Simulation summary

orthorhombic Ti2RuO6 (Pmma) by DFT-r2SCAN → volume of the conventional unit cell (36 atoms) 376.9 Å³
monoclinic Sc2SnSe2S2 (Cm) by DFT-HSE06 → volume of the conventional unit cell (14 atoms) 350.2 Å³
orthorhombic TiNb2Ge6 (C222) by MACE-MPA-0 (machine-learned potential) → volume of the conventional unit cell 292.7 Å³, number of atoms in the cell 18
tetragonal TiPtCu (P4/nmm) by DFT-PBEsol → volume of the conventional unit cell (Z = 2) 85.65 Å³
KTi4O6 (P21/m) by DFT-r2SCAN → volume of the conventional unit cell 276.3 Å³, number of atoms in the cell 22
TiTaGe (P4/nmm) by PET-OMat-S (machine-learned potential) → volume of the conventional unit cell 103.8 Å³, number of formula units Z 2
tetragonal Nb3Ir2 (P4/mmm) by DFT-r2SCAN → volume of the conventional unit cell (Z = 2) 164.2 Å³
monoclinic lithium stannate (Li2SnO3) (C2/m) by DFT-PBE → volume of the conventional unit cell (Z = 4) 247.9 Å³
monoclinic Ba3Ag2Sn2 (C2/m) by DFT-r2SCAN → volume of the conventional unit cell (Z = 2) 500.0 Å³
orthorhombic Ru3Ga (Pmma) by DFT (LDA) → volume of the conventional unit cell (Z = 2) 104.9 Å³
tetragonal LiBaInP2 (I-4m2) by HSEsol → volume of the conventional unit cell (Z = 2) 225.0 Å³
tetragonal NaBa2Tl9 (P4/mmm) by DFT-PBEsol → volume of the conventional unit cell 359.2 Å³, number of atoms in the cell 12
SrGaZr2N4 (Cmcm) by DFT-r2SCAN → volume of the conventional unit cell 425.0 Å³, number of atoms in the cell 32
tetragonal Ti4Pt5Pd (P4/mmm) by r2SCAN+SOC → volume of the conventional unit cell 152.1 Å³, number of formula units Z 1
Fe3CoAl4 (P4/mmm) by DFT-r2SCAN → volume of the conventional unit cell (8 atoms) 98.08 Å³
InGaNAs (Pm) by SevenNet-l3i5 (machine-learned potential) → volume of the conventional unit cell 155.5 Å³, number of formula units Z 2
trigonal In2Al4N3As3 (P3m1) by MACE-MPA-0 (machine-learned potential) → volume of the conventional unit cell 219.3 Å³, number of atoms in the cell 12
Sc2CO (P-6m2) by MACE-MPA-0 (machine-learned potential) → volume of the conventional unit cell (4 atoms) 55.12 Å³
hexagonal CaPdP (P6_3/mmc) by DFT-PBEsol → volume of the conventional unit cell 116.6 Å³, number of atoms in the cell 6
monoclinic In3AlSb3As (Cm) by HISS → volume of the conventional unit cell 498.7 Å³, number of atoms in the cell 16
tetragonal K2NaZrOF5 (I4mm) by DFT-r2SCAN → volume of the conventional unit cell (20 atoms) 313.9 Å³, volume per atom 15.70 Å³
cubic germanium selenide by DFT-PBEsol → volume of the conventional unit cell 172.0 Å³, number of atoms in the cell 8
orthorhombic CsMgZn3Sb3 (Pmm2) by DFT-PBEsol → volume of the conventional unit cell 222.5 Å³, number of formula units Z 1
trigonal ordered SnSe0.5Te1.5 (P3m1) by PBE+D3(BJ) → volume of the conventional unit cell (6 atoms) 176.7 Å³